CrPrTeO6 (space group #163), at 600 K / r2SCAN+U / phonon thermal conductivity along the a axis: 4.2 W/(m·K) / lattice thermal conductivity along [010]: 4.2 W/(m·K) / lattice thermal conductivity along [001]: 3.4 W/(m·K)
FePS (space group #14), at 600 K / DFT (r2SCAN) / phonon thermal conductivity along the a axis: 28 W/(m·K) / lattice thermal conductivity along [010]: 29 W/(m·K) / lattice thermal conductivity along [001]: 30 W/(m·K)
wurtzstannite copper zinc silicon selenide, at 600 K / DFT (r2SCAN) / phonon thermal conductivity along the a axis: 2.3 W/(m·K) / lattice thermal conductivity along [010]: 2.0 W/(m·K) / lattice thermal conductivity along [001]: 2.5 W/(m·K)
MnGdCsSe3 (space group #63), at 600 K / r2SCAN+rVV10 / phonon thermal conductivity along the a axis: 1.1 W/(m·K) / lattice thermal conductivity along [010]: 0.34 W/(m·K) / lattice thermal conductivity along [001]: 0.71 W/(m·K)
PdTb2BaO5 (space group #127), at 300 K / DFT (r2SCAN) / phonon thermal conductivity along the a axis: 3.0 W/(m·K) / lattice thermal conductivity along [010]: 3.0 W/(m·K) / lattice thermal conductivity along [001]: 3.9 W/(m·K)
Cr2GaNaO8 (space group #12), at 300 K / DFT (r2SCAN) / phonon thermal conductivity along the a axis: 1.9 W/(m·K) / lattice thermal conductivity along [010]: 4.1 W/(m·K) / lattice thermal conductivity along [001]: 1.4 W/(m·K)
CaFr2H4 (space group #139), at 300 K / DFT (r2SCAN) / κph: 2.5 W/(m·K) / isotope-pure lattice thermal conductivity (LTC): 2.5 W/(m·K) / lattice thermal conductivity of a polycrystal with 100 nm grains: 1.8 W/(m·K) / lattice thermal diffusivity αL: 2.1 mm²/s / volumetric heat capacity at constant volume: 1.18 MJ/(m³ K) / heat-capacity-weighted anharmonic phonon linewidth as a percentage of frequency: 6.9
La2Pd2O7 (space group Fd-3m), at 600 K / DFT (r2SCAN) / κph: 4.0 W/(m·K) / isotope-pure lattice thermal conductivity (LTC): 4.1 W/(m·K) / lattice thermal conductivity of a polycrystal with 100 nm grains: 3.1 W/(m·K) / lattice thermal diffusivity αL: 1.4 mm²/s / volumetric heat capacity at constant volume: 2.95 MJ/(m³ K) / heat-capacity-weighted anharmonic phonon linewidth as a percentage of frequency: 3.4
WVSe2S2 (space group #187), at 600 K / r2SCAN+rVV10 / κph: 26 W/(m·K) / isotope-pure lattice thermal conductivity (LTC): 28 W/(m·K) / lattice thermal conductivity of a polycrystal with 100 nm grains: 14 W/(m·K) / lattice thermal diffusivity αL: 13 mm²/s / volumetric heat capacity at constant volume: 2.09 MJ/(m³ K) / heat-capacity-weighted anharmonic phonon linewidth as a percentage of frequency: 1.0
TiVO4 (space group C2/m), at 600 K / r2SCAN+U / phonon thermal conductivity along the a axis: 4.6 W/(m·K) / lattice thermal conductivity along [010]: 5.6 W/(m·K) / lattice thermal conductivity along [001]: 3.8 W/(m·K)
RhCuAsO6 (space group #163), at 300 K / DFT (r2SCAN) / phonon thermal conductivity along the a axis: 9.2 W/(m·K) / lattice thermal conductivity along [010]: 9.2 W/(m·K) / lattice thermal conductivity along [001]: 5.3 W/(m·K)
CaAg2P4O12 (space group P4/nbm), at 600 K / DFT (r2SCAN) / phonon thermal conductivity along the a axis: 1.2 W/(m·K) / lattice thermal conductivity along [010]: 1.2 W/(m·K) / lattice thermal conductivity along [001]: 1.1 W/(m·K)
PaLaN2Te (space group #107), at 600 K / DFT (r2SCAN) / phonon thermal conductivity along the a axis: 5.2 W/(m·K) / lattice thermal conductivity along [010]: 5.2 W/(m·K) / lattice thermal conductivity along [001]: 1.0 W/(m·K)
Fe2Ba2LiN3 (space group #15), at 300 K / DFT (r2SCAN) / phonon thermal conductivity along the a axis: 3.7 W/(m·K) / lattice thermal conductivity along [010]: 3.2 W/(m·K) / lattice thermal conductivity along [001]: 3.1 W/(m·K)
SnCa6O8 (space group #225), at 600 K / DFT (r2SCAN) / κph: 4.3 W/(m·K) / isotope-pure lattice thermal conductivity (LTC): 4.3 W/(m·K) / lattice thermal conductivity of a polycrystal with 100 nm grains: 3.1 W/(m·K) / lattice thermal diffusivity αL: 1.6 mm²/s / volumetric heat capacity at constant volume: 2.73 MJ/(m³ K) / heat-capacity-weighted anharmonic phonon linewidth as a percentage of frequency: 4.2
Ba3Li4As4 (space group #71), at 600 K / DFT (r2SCAN) / κph: 0.75 W/(m·K) / isotope-pure lattice thermal conductivity (LTC): 0.76 W/(m·K) / lattice thermal conductivity of a polycrystal with 100 nm grains: 0.66 W/(m·K) / lattice thermal diffusivity αL: 0.45 mm²/s / volumetric heat capacity at constant volume: 1.67 MJ/(m³ K) / heat-capacity-weighted anharmonic phonon linewidth as a percentage of frequency: 7.4
La2B8O15 (space group #13), at 600 K / DFT (r2SCAN) / κph: 3.9 W/(m·K) / isotope-pure lattice thermal conductivity (LTC): 3.9 W/(m·K) / lattice thermal conductivity of a polycrystal with 100 nm grains: 3.5 W/(m·K) / lattice thermal diffusivity αL: 1.0 mm²/s / volumetric heat capacity at constant volume: 3.84 MJ/(m³ K) / heat-capacity-weighted anharmonic phonon linewidth as a percentage of frequency: 2.3
LiH2AsO4 (space group Pna21), at 300 K / DFT (r2SCAN) / phonon thermal conductivity along the a axis: 1.7 W/(m·K) / lattice thermal conductivity along [010]: 2.1 W/(m·K) / lattice thermal conductivity along [001]: 1.9 W/(m·K)
AgBS2 (space group #161), at 300 K / DFT (r2SCAN) / phonon thermal conductivity along the a axis: 0.50 W/(m·K) / lattice thermal conductivity along [010]: 0.50 W/(m·K)
Mg2ZnWN4 (space group I-42m), at 300 K / DFT (r2SCAN) / phonon thermal conductivity along the a axis: 42 W/(m·K) / lattice thermal conductivity along [010]: 42 W/(m·K) / lattice thermal conductivity along [001]: 33 W/(m·K)
CoZnF6 (space group #148), at 600 K / r2SCAN+U / κph: 2.8 W/(m·K) / isotope-pure lattice thermal conductivity (LTC): 2.8 W/(m·K) / lattice thermal conductivity of a polycrystal with 100 nm grains: 2.4 W/(m·K) / lattice thermal diffusivity αL: 0.81 mm²/s / volumetric heat capacity at constant volume: 3.47 MJ/(m³ K) / heat-capacity-weighted anharmonic phonon linewidth as a percentage of frequency: 6.9
GdRbTe4 (space group #125), at 300 K / r2SCAN+rVV10 / phonon thermal conductivity along the a axis: 1.8 W/(m·K) / lattice thermal conductivity along [010]: 1.8 W/(m·K) / lattice thermal conductivity along [001]: 0.63 W/(m·K)
Al4P6S18 (space group #5), at 300 K / r2SCAN+rVV10 / κph: 5.9 W/(m·K) / isotope-pure lattice thermal conductivity (LTC): 6.0 W/(m·K) / lattice thermal conductivity of a polycrystal with 100 nm grains: 3.3 W/(m·K) / lattice thermal diffusivity αL: 3.5 mm²/s / volumetric heat capacity at constant volume: 1.68 MJ/(m³ K) / heat-capacity-weighted anharmonic phonon linewidth as a percentage of frequency: 1.4
SmO2H2Cl (space group #62), at 300 K / DFT (r2SCAN) / κph: 4.2 W/(m·K) / isotope-pure lattice thermal conductivity (LTC): 4.3 W/(m·K) / lattice thermal conductivity of a polycrystal with 100 nm grains: 3.2 W/(m·K) / lattice thermal diffusivity αL: 1.9 mm²/s / volumetric heat capacity at constant volume: 2.26 MJ/(m³ K)
MoGe2 (space group Pnma), at 600 K / DFT (r2SCAN) (remark: metallic, and in good metals electrons carry most of the heat; the lattice part leaves out scattering by electrons, so may be too high) / κph: 8.1 W/(m·K) / isotope-pure lattice thermal conductivity (LTC): 8.9 W/(m·K) / lattice thermal conductivity of a polycrystal with 100 nm grains: 6.1 W/(m·K) / lattice thermal diffusivity αL: 3.2 mm²/s / volumetric heat capacity at constant volume: 2.58 MJ/(m³ K) / heat-capacity-weighted anharmonic phonon linewidth as a percentage of frequency: 0.82
Ni2Te3O8 (space group #15), at 600 K / r2SCAN+U / phonon thermal conductivity along the a axis: 2.0 W/(m·K) / lattice thermal conductivity along [010]: 1.8 W/(m·K) / lattice thermal conductivity along [001]: 2.3 W/(m·K)
In2BiSe4 (space group #126), at 300 K / r2SCAN+rVV10 / κph: 1.8 W/(m·K) / isotope-pure lattice thermal conductivity (LTC): 1.8 W/(m·K) / lattice thermal conductivity of a polycrystal with 100 nm grains: 1.2 W/(m·K) / lattice thermal diffusivity αL: 1.4 mm²/s / volumetric heat capacity at constant volume: 1.34 MJ/(m³ K) / heat-capacity-weighted anharmonic phonon linewidth as a percentage of frequency: 1.9
ytterbium dibromide (YbBr2) (space group #61), at 300 K / r2SCAN+rVV10 / phonon thermal conductivity along the a axis: 1.1 W/(m·K) / lattice thermal conductivity along [010]: 0.68 W/(m·K) / lattice thermal conductivity along [001]: 1.0 W/(m·K)
TiPdF6 (space group #148), at 300 K / DFT (r2SCAN) / κph: 4.8 W/(m·K) / isotope-pure lattice thermal conductivity (LTC): 4.8 W/(m·K) / lattice thermal conductivity of a polycrystal with 100 nm grains: 3.6 W/(m·K) / lattice thermal diffusivity αL: 1.9 mm²/s / volumetric heat capacity at constant volume: 2.55 MJ/(m³ K) / heat-capacity-weighted anharmonic phonon linewidth as a percentage of frequency: 3.3
CoBa3Sb2O9 (space group #164), at 600 K / r2SCAN+U / κph: 2.5 W/(m·K) / isotope-pure lattice thermal conductivity (LTC): 2.5 W/(m·K) / lattice thermal conductivity of a polycrystal with 100 nm grains: 2.1 W/(m·K) / lattice thermal diffusivity αL: 0.86 mm²/s / volumetric heat capacity at constant volume: 2.86 MJ/(m³ K) / heat-capacity-weighted anharmonic phonon linewidth as a percentage of frequency: 5.4
aluminium nitride (AlN) (space group #136), at 600 K / DFT (r2SCAN) / κph: 94 W/(m·K) / isotope-pure lattice thermal conductivity (LTC): 94 W/(m·K) / lattice thermal conductivity of a polycrystal with 100 nm grains: 47 W/(m·K) / lattice thermal diffusivity αL: 29 mm²/s / volumetric heat capacity at constant volume: 3.30 MJ/(m³ K) / heat-capacity-weighted anharmonic phonon linewidth as a percentage of frequency: 0.60
IrCrLaO6 (space group #163), at 600 K / r2SCAN+U / phonon thermal conductivity along the a axis: 2.5 W/(m·K) / lattice thermal conductivity along [010]: 2.5 W/(m·K) / lattice thermal conductivity along [001]: 2.1 W/(m·K)